DFT-r2SCAN predicts that monoclinic KNaO3Ti (C2/c) (at a temperature of 600 K) has a κL of 2.2 W/m·K, a lattice contribution to thermal conductivity in the isotopically pure limit of 2.2 W/m·K, a lattice contribution to the thermal conductivity with 100 nm grains of 2.0 W/m·K, a lattice thermal diffusivity of 0.81 mm²/s, a heat capacity at constant volume (Cv) of 2.72 MJ/(m³ K) and an anharmonic linewidth/frequency (heat-capacity-weighted, %) of 7.4.
DFT-r2SCAN gives trigonal CaCoCrSe6V (P312) a ΔHf of -0.8 eV atom⁻¹.
r2SCAN+rVV10 gives tetragonal Al2MgTe4 (I-4) a ΔHf of -0.7 eV atom⁻¹.
DFT-HSE06 gives cubic Co3Te4 (Fd-3m) a calculated minimum vertical gap between the valence and conduction bands of 1.14 eV.
DFT-PBEsol predicts that a neutral Na_Ba center in cubic B3Ba4N6Na (Im-3m) (relative to the pure elements, supercell of 28 atoms) has a ΔEf of 3.1 eV.
r2SCAN+rVV10 predicts that rhombohedral BiLiS8Y4 (R3m) has a ΔE(VB1–VB2) of 0.61 eV.
DFT-r2SCAN predicts that triclinic CuO14P4Ru2 (P-1) (at a temperature of 300 K) has a κph ∥ a of 5.0 W/m·K, a LTC along the b-axis of 5.1 W/m·K and a lattice thermal conductivity along the c axis of 3.8 W/m·K.
DFT-r2SCAN gives tetragonal Cu2HfIn2Pt2Zr (P-4m2) a shear modulus of elasticity of 39.1 GPa, a tensile modulus of 109 GPa, a Poisson's ratio ν of 0.39, a crystal density of 12.3 g cm⁻³, a bulk modulus −V(∂P/∂V) of 159 GPa and a universal anisotropy index A^U of 3.9.
DFT-r2SCAN gives a (11-20)-oriented surface of rhombohedral Ba4IrO6 (R-3c) (terminated by 2 Ba, with 2 O beneath) a Δz of surface Ba (positive away from the slab center) of -0.19 angstrom.
DFT-r2SCAN gives cubic perovskite CaO3Ti an atomization energy per atom of 6.43 eV atom⁻¹.
r2SCAN+rVV10 gives 1L-Bi2Te3 on a tungsten(100) electrode (remark: the sheet didn't stay whole) an unrelaxed W_sep of 4.01 J/m^2, an interfacial spacing of 1.86 angstrom, a WF of the contact of 4.20 eV and a vacuum level (VL) shift due to the added sheet of 0.234 eV.
r2SCAN+rVV10 predicts that CdSnSCl2 (Cmcm) has a ΔHf of -1.1 eV atom⁻¹.
DFT-r2SCAN predicts that orthorhombic GaRhSr (Pnma) has a closest Rh–Ga contact distance of 2.56 angstrom and a closest Sr–Rh contact distance of 3.05 angstrom.
DFT-r2SCAN predicts that monoclinic La2MnS6Ti (P21/c) has a bulk modulus K of 78 GPa.
DFT-PBEsol predicts that tetragonal K3NaS2 (P-4m2) has a bulk modulus K of 22 GPa.
DFT-HSE06 gives monoclinic O6Pb2SbTm (C2/m) (remark: 4f levels left out) a calculated minimum vertical gap between the valence and conduction bands of 3.54 eV.